First-principles data

crystal  space group  theory  result
AgAu5Zn2  Pbam  r2SCAN  energy above the convex hull 29 meV atom⁻¹; crystal binding energy relative to isolated atoms 2.99 eV per atom; density of states at the Fermi level 0.28 per eV per atom; Sommerfeld parameter γ from the bare DOS at EF 5.28 mJ/(mol K²); density 15.28 g/cc; formation enthalpy with spin-orbit coupling -0.135 eV per atom
ordered Ti2Ge0.5Si0.5C  P-6m2  r2SCAN  energy above the convex hull 38 meV atom⁻¹; crystal binding energy relative to isolated atoms 6.19 eV per atom; density of states at the Fermi level 0.37 per eV per atom; Sommerfeld parameter γ from the bare DOS at EF 3.52 mJ/(mol K²); density 5.02 g/cc